CuOsZr$_{2}$ in #123; MACE-MPA-0 (machine-learned potential); volume of the conventional unit cell (4 atoms): 70.87 Å³
barium iridate in #221; r2SCAN+rVV10; volume of the conventional unit cell (5 atoms): 64.60 Å³
NiMo in #123; SevenNet-0 (machine-learned potential) (remark: doubtful: it relaxed to a cell whose proportions differ from the given one's by over 8%); volume of the conventional unit cell (Z = 1): 26.56 Å³
ordered Si$_{0.5}$Ge$_{0.25}$Sn$_{0.25}$ in #115; GFN1-xTB (tight binding); volume of the conventional unit cell (4 atoms): 99.79 Å³
GaMgTi in #194; r²SCAN; volume of the conventional unit cell (Z = 2): 101.9 Å³; volume per atom: 16.98 Å³
ordered Sb$_{2}$Se$_{1.5}$Te$_{1.5}$ in #8; r2SCAN+D3(BJ); volume of the conventional unit cell: 598.9 Å³; number of atoms in the cell: 20; volume per atom: 29.95 Å³
Y4ZrN5 in I4/m; LDA; volume of the conventional unit cell (20 atoms): 267.6 Å³; volume per atom: 13.38 Å³
Mo$_{5}$Ti$_{3}$ in #229; r2SCAN+rVV10; volume of the conventional unit cell: 248.7 Å³; number of formula units Z: 2
AlIn$_{2}$CuO$_{5}$ in #187; r²SCAN; volume of the conventional unit cell: 108.6 Å³; number of formula units Z: 1
Ti6PdSb in Fm-3m; r²SCAN; volume of the conventional unit cell: 541.1 Å³; number of formula units Z: 4; volume per atom: 16.91 Å³
CrHf$_{2}$B$_{6}$ in #191; PBEsol; volume of the conventional unit cell: 81.96 Å³; number of formula units Z: 1
Ga$_{2}$Ca$_{5}$As$_{6}$ in #55; r2SCAN+rVV10; volume of the conventional unit cell (Z = 2): 612.8 Å³
Cd4Zn3HgSe8 in Cm; PET-MAD-S 1.6 (machine-learned potential); volume of the conventional unit cell: 847.4 Å³; number of formula units Z: 2
Pd$_{2}$IBrCl$_{2}$ in #7; r2SCAN+rVV10; volume of the conventional unit cell: 303.8 Å³; number of atoms in the cell: 12
Heusler MnCo$_{2}$Ge; PBEsol; volume of the conventional unit cell (Z = 4): 180.6 Å³
SnAgThH in #156; r2SCAN+rVV10; volume of the conventional unit cell: 77.84 Å³; number of formula units Z: 1
TaPbO$_{2}$N in #144; r²SCAN; volume of the conventional unit cell: 202.9 Å³; number of atoms in the cell: 15; volume per atom: 13.53 Å³
SnCa$_{2}$Te$_{3}$ in #164; MACE-MPA-0 (machine-learned potential); volume of the conventional unit cell: 198.8 Å³; number of formula units Z: 1
ordered MgS$_{0.5}$Se$_{0.5}$ in #166; LDA; volume of the conventional unit cell (hexagonal axes): 218.3 Å³; number of atoms in the cell: 12
Y$_{2}$La$_{4}$C$_{3}$Se$_{3}$ in #12; r2SCAN+SOC; volume of the conventional unit cell: 560.3 Å³; number of formula units Z: 2
GaAuNi$_{2}$ in #123; PET-OMat-S (machine-learned potential); volume of the conventional unit cell: 53.33 Å³; number of formula units Z: 1
FeNaO$_{6}$I in #149; r2SCAN+rVV10; volume of the conventional unit cell (9 atoms): 108.3 Å³; volume per atom: 12.03 Å³
Mg$_{2}$SrCs$_{2}$S$_{4}$ in #12; WC; volume of the conventional unit cell: 520.8 Å³; number of atoms in the cell: 18
Cu2CdVS2Se2 in Fmm2; r²SCAN; volume of the conventional unit cell (32 atoms): 677.4 Å³
Sn$_{2}$Be$_{2}$P$_{3}$As in #5; r²SCAN; volume of the conventional unit cell: 327.0 Å³; number of formula units Z: 2
Pd in Fm-3m; r2SCAN+rVV10; volume of the conventional unit cell: 59.20 Å³; number of atoms in the cell: 4; volume per atom: 14.80 Å³
InGeTe$_{3}$ in #148; r2SCAN+rVV10; volume of the conventional unit cell (hexagonal axes, 30 atoms): 958.2 Å³; volume per atom: 31.94 Å³
vanadium(III) oxyfluoride in #31; r2SCAN+U; volume of the conventional unit cell: 65.88 Å³; number of atoms in the cell: 6
Nb$_{2}$TiSi$_{5}$Ge in #5; r²SCAN; volume of the conventional unit cell (18 atoms): 263.6 Å³
Ga$_{4}$In$_{2}$PSb$_{5}$ in #8; r²SCAN; volume of the conventional unit cell (24 atoms): 703.7 Å³
Pd2GaSb in Pmn21; PBE; volume of the conventional unit cell: 149.3 Å³; number of atoms in the cell: 8
Mo$_{2}$W$_{3}$ in #69; r²SCAN; volume of the conventional unit cell: 317.3 Å³; number of formula units Z: 4